DFT results

compound & space group & functional & theoretical band gap [eV] \\
\hline
CaIr2Si2 & I4/mmm & DFT-HSE06 & 0.00 \\